DFT results

Within r2SCAN meta-GGA, Zr$_{9}$Ir$_{7}$In$_{14}$ in Fm-3m (remark: metallic, and in good metals electrons carry most of the heat) is found to have a Pugh's ratio B/G of 2.21, a longitudinal wave velocity of 4.32 km s⁻¹, a S-wave velocity V$_{S}$ of 2.30 km s⁻¹, an average acoustic velocity of 2.57 km s⁻¹, a T$_{Debye}$ of 277 K and a minimum lattice contribution to the thermal conductivity of 0.65 W/m-K.
Within r2SCAN meta-GGA, Ca$_{2}$NiIr$_{2}$ in Immm (remark: metallic, and in good metals electrons carry most of the heat) is found to have a Pugh's ratio B/G of 2.38, a longitudinal wave velocity of 4.41 km s⁻¹, a S-wave velocity V$_{S}$ of 2.29 km s⁻¹, an average acoustic velocity of 2.56 km s⁻¹, a T$_{Debye}$ of 283 K and a minimum lattice contribution to the thermal conductivity of 0.69 W/m-K.
Y$_{6}$Ir$_{5}$ in Immm was studied in r2SCAN meta-GGA (remark: metallic, and in good metals electrons carry most of the heat), where its Pugh's ratio B/G equals 2.46, its longitudinal wave velocity equals 4.15 km s⁻¹, its S-wave velocity V$_{S}$ equals 2.13 km s⁻¹, its average acoustic velocity equals 2.38 km s⁻¹, its T$_{Debye}$ equals 255 K and its minimum lattice contribution to the thermal conductivity equals 0.60 W/m-K.
Within r2SCAN meta-GGA, Sc$_{2}$ZrGa$_{4}$ in Immm (remark: metallic, and in good metals electrons carry most of the heat) is found to have a Pugh's ratio B/G of 1.64, a longitudinal wave velocity of 5.41 km s⁻¹, a S-wave velocity V$_{S}$ of 3.14 km s⁻¹, an average acoustic velocity of 3.48 km s⁻¹, a T$_{Debye}$ of 389 K and a minimum lattice contribution to the thermal conductivity of 0.92 W/m-K.